Simulation summary

* tetragonal Sn3AlAg12 [P4/mmm]: DFT-r2SCAN energy above hull 51 meV/atom, cohesive energy 2.96 eV/atom, states at Fermi level 0.29 per eV per atom, unenhanced Sommerfeld coefficient 11.0 mJ/(mol K²), density 9.51 g/cm³, formation energy with spin-orbit coupling 0.032 eV/atom
* Ta2V3Cu [R-3m]: PBEsol+DMFT electronic heat capacity coefficient γ 18.630 mJ/(mol K²)
* CoPd [Pmma], at 20 GPa: PBEsol+DMFT electronic heat capacity coefficient γ 55.50 mJ/(mol K²)
* orthorhombic Ga3NiTi2 [Pmm2]: DFT-r2SCAN energy above hull 74 meV/atom, cohesive energy 4.21 eV/atom, states at Fermi level 0.42 per eV per atom, unenhanced Sommerfeld coefficient 5.88 mJ/(mol K²), density 6.90 g/cm³
* tetragonal Ru4La4Si3Ge [I4mm], at 1.5 GPa: PBEsol+DMFT electronic heat capacity coefficient γ 22.55 mJ/(mol K²)
* orthorhombic IrRh2W [Ama2]: DFT-r2SCAN energy above hull 0.0 meV/atom, cohesive energy 6.81 eV/atom, states at Fermi level 0.68 per eV per atom, unenhanced Sommerfeld coefficient 6.44 mJ/(mol K²), density 17.04 g/cm³, formation energy with spin-orbit coupling -0.316 eV/atom
* orthorhombic Sn2Al2Sr3 [Immm]: DFT-r2SCAN energy above hull 0.0 meV/atom, cohesive energy 3.34 eV/atom, states at Fermi level 0.28 per eV per atom, unenhanced Sommerfeld coefficient 4.62 mJ/(mol K²), density 4.12 g/cm³, formation energy with spin-orbit coupling -0.618 eV/atom
* SrNiSnGe2 [I4mm]: PBEsol+DMFT electronic heat capacity coefficient γ 4.940 mJ/(mol K²)
* tetragonal Sn4ZnMn [I4/mcm]: DFT-r2SCAN energy above hull 138 meV/atom, cohesive energy 2.86 eV/atom, states at Fermi level 0.48 per eV per atom, unenhanced Sommerfeld coefficient 6.84 mJ/(mol K²), density 7.38 g/cm³, formation energy with spin-orbit coupling 0.104 eV/atom
* orthorhombic MnZrGe [Pnma]: DFT-r2SCAN energy above hull 6 meV/atom, cohesive energy 4.97 eV/atom, states at Fermi level 0.26 per eV per atom, unenhanced Sommerfeld coefficient 1.83 mJ/(mol K²), density 7.10 g/cm³
* TiIrZnAl [F-43m]: DFT-r2SCAN vibrational entropy (50 K) 12.4 J/(mol K), vibrational entropy (100 K) 39.6 J/(mol K), vibrational entropy (200 K) 87.2 J/(mol K), vibrational entropy (298 K) 122.0 J/(mol K), vibrational entropy (600 K) 188.4 J/(mol K), vibrational entropy (1000 K) 238.4 J/(mol K)
* orthorhombic In2La5Si2 [Cmce]: DFT-r2SCAN energy above hull 56 meV/atom, cohesive energy 4.39 eV/atom, states at Fermi level 0.89 per eV per atom, unenhanced Sommerfeld coefficient 18.99 mJ/(mol K²), density 5.94 g/cm³
* YHf2Ga9 [P4/mmm]: DFT-r2SCAN energy above hull 43 meV/atom, cohesive energy 3.96 eV/atom, states at Fermi level 0.30 per eV per atom, unenhanced Sommerfeld coefficient 8.5 mJ/(mol K²), density 8.48 g/cm³, formation energy with spin-orbit coupling -0.426 eV/atom
* amorphous lanthanum hafnium zirconium oxide (Hf/(La+Hf+Zr) = 0.37, Zr/(La+Hf+Zr) = 0.17): r2SCAN+rVV10 (remark: a learned potential made the glass) vibrational entropy at 300 K 2.73 k_B per atom, zero-point energy 59.2 meV/atom
* orthorhombic Al5Au3Mg [Imm2], temperature: melting, phases: both: ab initio molecular dynamics (PBEsol, at a learned potential's melting point) heat of fusion by ab initio dynamics 165.6 kJ/mol, change of volume on melting by ab initio dynamics -2.6 %, density of the melt at the calculated melting point, by ab initio dynamics 7.39 g/cm³, density of states at the Fermi level of the melt at the calculated melting point, by ab initio dynamics 0.37 per eV and atom, volume of the crystal at the calculated melting point, by ab initio dynamics 19.23 Å³ per atom
* Cu9Al4 with Ag on 18 of 36 Cu sites and Sb on 5 of 16 Al sites: DFT-r2SCAN (remark: it fails the test of stability) volume change on forming from the elements -4.68 %, heat of formation -0.0195 eV/atom, energy above competing phases 0.12 eV/atom
* tetragonal Ni4HfP2 [P42/mnm], (001) facet, 3.5 Å thick layer: PBEsol+DMFT electronic heat capacity coefficient γ 21.301 mJ/(mol K²)
* MoReSe4 [P-6m2]: PBEsol+DMFT electronic heat capacity coefficient γ 11.226 mJ/(mol K²)
* orthorhombic Zn3PtSr3 [Imm2]: a learned potential, harmonic, on a structure that the potential relaxed and DFT didn't ratio of the lowest phonon gap's upper edge to its lower (1 if there is no gap) by a learned potential 1.17, zero-point energy by a learned potential 18.9 meV per atom, vibrational entropy at 298 K by a learned potential 315.0 J/(mol K)
* orthorhombic InAu8Mg2 [Immm]: DFT-r2SCAN energy above hull 51 meV/atom, cohesive energy 3.32 eV/atom, states at Fermi level 0.26 per eV per atom, unenhanced Sommerfeld coefficient 6.8 mJ/(mol K²), density 14.39 g/cm³, formation energy with spin-orbit coupling -0.301 eV/atom
* Pd5Au2Zn [I4/mmm]: DFT-r2SCAN energy above hull 26 meV/atom, cohesive energy 3.81 eV/atom, states at Fermi level 0.63 per eV per atom, unenhanced Sommerfeld coefficient 11.84 mJ/(mol K²), density 13.41 g/cm³, formation energy with spin-orbit coupling -0.218 eV/atom
* tetragonal TlCl2 [I41/a]: r2SCAN+rVV10 isochoric heat capacity (50 K) 41.7 J/(mol K), isochoric heat capacity (100 K) 57.9 J/(mol K), isochoric heat capacity (200 K) 69.0 J/(mol K), isochoric heat capacity (298 K) 72.0 J/(mol K), isochoric heat capacity (600 K) 74.1 J/(mol K), isochoric heat capacity (1000 K) 74.7 J/(mol K)
* Ta2V3Ni [R-3m]: DFT-r2SCAN energy above hull 24 meV/atom, cohesive energy 5.92 eV/atom, states at Fermi level 1.05 per eV per atom, unenhanced Sommerfeld coefficient 14.82 mJ/(mol K²), density 11.06 g/cm³, formation energy with spin-orbit coupling -0.162 eV/atom
* Fe11O12 [P-1]: r2SCAN+U vibrational entropy (50 K) 18 J/(mol K), vibrational entropy (100 K) 101 J/(mol K), vibrational entropy (200 K) 306 J/(mol K), vibrational entropy (298 K) 478 J/(mol K), vibrational entropy (600 K) 840 J/(mol K), vibrational entropy (1000 K) 1125 J/(mol K)
* monoclinic Mo3FeCa2O12 [C2/c]: harmonic phonons (r2SCAN+U, with PBEsol+U's Born charges) vibrational entropy at 298 K by r2SCAN+U 378 J/(mol K), lowest phonon among the waves that double the cell (negative if imaginary) by r2SCAN+U 32 cm⁻¹, ratio of the lowest phonon gap's upper edge to its lower (1 if there is no gap) by r2SCAN+U 1.63, highest phonon at Γ without the LO shift by r2SCAN+U 899 cm⁻¹, lowest optical phonon at Γ (negative if imaginary) by r2SCAN+U 61 cm⁻¹, mean phonon frequency by r2SCAN+U 372 cm⁻¹
* tetragonal Zr2TiMgC [P4/mmm]: PBEsol+DMFT electronic heat capacity coefficient γ 8.265 mJ/(mol K²)
* hexagonal PtCaP [P63/mmc]: DFT-r2SCAN lowest optical phonon at the zone centre (negative if imaginary) 58.15 cm⁻¹, mean linear thermal expansion coefficient at 300 K 10.74 10⁻⁶/K, mean Grüneisen parameter at 300 K 1.522, heat capacity at constant pressure at 300 K 71.40 J/(mol K), entropy at 298.15 K 103.74 J/(mol K)
* rhombohedral Au2Pt7Sr3 [R-3m]: DFT-r2SCAN energy above hull 0.0 meV/atom, cohesive energy 5.11 eV/atom, states at Fermi level 0.56 per eV per atom, unenhanced Sommerfeld coefficient 16.0 mJ/(mol K²), density 14.16 g/cm³, formation energy with spin-orbit coupling -0.746 eV/atom
* La3YNi2TiSnO12 [P21/m]: a learned potential, harmonic, on a structure that the potential relaxed and DFT didn't ratio of the lowest phonon gap's upper edge to its lower (1 if there is no gap) by a learned potential 1, zero-point energy by a learned potential 60.6 meV per atom, vibrational entropy at 298 K by a learned potential 418 J/(mol K)
* hexagonal IrBa [P63/mmc]: r2SCAN+rVV10 energy above hull 38 meV/atom, cohesive energy 5.16 eV/atom, states at Fermi level 0.66 per eV per atom, unenhanced Sommerfeld coefficient 3.12 mJ/(mol K²), density 7.70 g/cm³, formation energy with spin-orbit coupling -0.248 eV/atom
* monoclinic GaCoSr [C2/m]: DFT-r2SCAN energy above hull 157 meV/atom, cohesive energy 3.30 eV/atom, states at Fermi level 0.42 per eV per atom, unenhanced Sommerfeld coefficient 2.94 mJ/(mol K²), density 5.09 g/cm³
* A15 Mo3Ge [Pm-3n]: DFT-r2SCAN specific heat at 300 K 0.263 J/(g K), electrons part of heat capacity 1.6 J/(mol K)